GdV0.25Fe0.75O3 (space group Pnma), random alloy
functional: r2SCAN+U
mixing energy: 2.4 meV per atom
regular-solution interaction parameter: 0.063 eV per shared site
net magnetic spin moment μ<sub>spin</sub>: 0.00 μ_B/atom
theoretical density: 7.48 g/cm³
deviation from Vegard's law, (V − V<sub>Vegard</sub>)/V<sub>Vegard</sub>: 0.0 %

tetragonal perovskite barium titanate, W dopant on a Ti site (W<sub>Ti</sub>)
functional: HSE06
remark: further charges may be stable; By its imaginary polar vibration the perfect crystal would distort at 0 K, and these numbers are for the undistorted form
no-phonon line energy for hole trapping by the defect in charge state +1: 2.89 eV
Franck–Condon relaxation energy on hole trapping by the +1 charge state: 0.85 eV
avg. phonon energy (h⁺ capture at q = +1): 82 meV
lower limit of the Huang-Rhys parameter for hole capture at q = +1: 10.3
classical barrier height E<sub>b</sub> for nonradiative h⁺ capture at q = +1: 1.24 eV
PL peak position for radiative hole capture by the +1 charge state: 2.05 eV

Mg<sub>2</sub>HgZnS<sub>4</sub> (space group I-42m), Li dopant on a Mg site (Li<sub>Mg</sub>)
functional: r2SCAN with HSE06 band edges
remark: further charges may be stable
(1+/1−) charge transition level above the VBM: 0.66 eV
(1+/1−) charge transition level below the CBM: 2.13 eV

NbC (100) [Fm-3m] on top of MgO (100) [Fm-3m], coincidence cell 2
functional: r2SCAN+rVV10
remark: this method failed a lab check: work of separation
interfacial work of separation: 0.762 J m-2